DFT results

r2SCAN+rVV10 predicts that Cs1 Ge1 Te3 Yb1 [#63] has a mean Bader charge (Cs) of 0.78 e, a mean Bader charge (Yb) of 1.55 e, a mean Bader charge (Ge) of 0.33 e and a mean Bader charge (Te) of -0.88 e. DFT-r2SCAN predicts that Fe2VTe4 [C2/m] has a mean Bader charge (Fe) of 0.58 e, a mean Bader charge (V) of 1.09 e and a mean Bader charge (Te) of -0.56 e. r2SCAN+rVV10 predicts that α-SnSe [Pnma] has a mean Bader charge (Sn) of 0.87 e and a mean Bader charge (Se) of -0.87 e. DFT-r2SCAN predicts that Au2 Ca3 Si3 [#63] has a mean Bader charge (Ca) of 1.42 e, a mean Bader charge (Au) of -1.36 e and a mean Bader charge (Si) of -0.52 e. r2SCAN+U predicts that Cl8 Li2 Np1 Sn1 [#2] has a mean Bader charge (Li) of 0.91 e, a mean Bader charge (Np) of 2.36 e, a mean Bader charge (Sn) of 1.38 e and a mean Bader charge (Cl) of -0.69 e. r2SCAN+U gives Ba2CaCr2O6 [I4/mmm] a mean Bader charge (Ba) of 1.52 e, a mean Bader charge (Ca) of 1.59 e, a mean Bader charge (Cr) of 1.76 e and a mean Bader charge (O) of -1.36 e.